r2SCAN+U+rVV10 run on CoInTeO5 (P21/c) finished: cell volume (Z = 8) = 857.6 Å³
optB88-vdW run on Al2AsSb (Pmc21) finished: conventional cell volume = 217.1 Å³, number of atoms in the cell = 8, volume per atom = 27.14 Å³
PET-OMat-S (machine-learned potential) run on TaRh2 (I41/amd) finished: cell volume = 364.9 Å³, number of atoms in the cell = 24
DFT (PBEsol) run on In6AsP5 (P31m) finished: conventional cell volume = 310.0 Å³, number of atoms in the cell = 12
r2SCAN+rVV10 run on OsNi6Cu (P4/mmm) finished: volume of the conventional unit cell (Z = 1) = 86.98 Å³, volume per atom = 10.87 Å³
DFT (r2SCAN) run on Ba3Ga4 (Immm) finished: unit cell volume = 458.2 Å³, number of formula units Z = 2
DFT (r2SCAN) run on Ca3SiH2 (Cmcm) finished: unit cell volume = 486.2 Å³, number of atoms in the cell = 24
DFT (PBEsol) run on FeAgNi (I4mm) finished: volume of the conventional unit cell (6 atoms) = 77.13 Å³, volume per atom = 12.85 Å³